Task: estimate the r2SCAN+rVV10 result for CaBe2Si2 (space group I4/mmm, tetragonal).
Answer: magnetic moment per atom 0.00 μB per atom

Task: estimate the GGA-PBEsol result for YMgCdIn (space group F-43m, cubic).
Answer: magnetic moment per atom 0.00 μB per atom

Q: What does r²SCAN give for RbMoB3O8 (space group P1, triclinic)?
A: The magnetic moment per atom is 0.00 μB per atom.

Q: What does r²SCAN give for VMo3O6 (space group R3, rhombohedral)?
A: The magnetic moment per atom is 0.00 μB per atom.

Task: estimate the r²SCAN result for Ti2AlO (space group P63/mmc, hexagonal).
Answer: magnetic moment per atom 0.00 μB per atom

Q: What does r²SCAN give for HfTa5SnSb (space group Pmm2, orthorhombic)?
A: The magnetic moment per atom is 0.00 μB per atom.

Task: estimate the r2SCAN+rVV10 result for SrCd2Sb2 (space group P-3m1, trigonal).
Answer: magnetic moment per atom 0.00 μB per atom

Task: estimate the r2SCAN+U result for ZnCr2O7 (space group I-4).
Answer: magnetic moment per atom 0.00 μB per atom

Task: estimate the r²SCAN result for Ce3Tl5 (space group Cmcm).
Answer: magnetic moment per atom 0.13 μB per atom

Task: estimate the r2SCAN+U result for LiCoFeF6 (space group P312, trigonal).
Answer: magnetic moment per atom 0.72 μB per atom

Q: What does r²SCAN give for SrMo2O7 (space group C2/c, monoclinic)?
A: The magnetic moment per atom is 0.00 μB per atom.

Q: What does HSE06+D3 give for C4H5O2N3 (space group P1)?
A: The magnetic moment per atom is 0.00 μB per atom.

Task: estimate the r²SCAN result for La2ScRh3 (space group Immm, orthorhombic).
Answer: magnetic moment per atom 0.00 μB per atom

Task: estimate the r²SCAN result for ordered Na0.5Li1.5Ge (space group Pnma, orthorhombic).
Answer: magnetic moment per atom 0.00 μB per atom

Q: What does r²SCAN give for silver(I) telluride (space group Pnma, orthorhombic)?
A: The magnetic moment per atom is 0.00 μB per atom.

Task: estimate the GGA-PBE result for Mg2NBr (space group Pna21, orthorhombic).
Answer: magnetic moment per atom 0.00 μB per atom

Task: estimate the r²SCAN result for SrAcAlO4 (space group I4mm, tetragonal).
Answer: magnetic moment per atom 0.00 μB per atom

Task: estimate the GGA-PBE result for FeCo2B (space group I-4, tetragonal).
Answer: magnetic moment per atom 1.11 μB per atom

Task: estimate the GGA-PBEsol result for Li2Mg2In (space group R-3m, rhombohedral).
Answer: magnetic moment per atom 0.00 μB per atom

Task: estimate the r²SCAN result for GePS (space group Cmcm, orthorhombic).
Answer: magnetic moment per atom 0.00 μB per atom

Task: estimate the r²SCAN result for VPd2Be2 (space group P4mm, tetragonal).
Answer: magnetic moment per atom 0.19 μB per atom

Task: estimate the HSE result for Na3SeS2 (space group P-62m, hexagonal).
Answer: magnetic moment per atom 0.00 μB per atom

Q: What does r²SCAN give for Ni2MnGe (space group Pmma, orthorhombic)?
A: The magnetic moment per atom is 1.16 μB per atom.

Task: estimate the r²SCAN result for MgBeC4 (space group P42/nnm).
Answer: magnetic moment per atom 0.00 μB per atom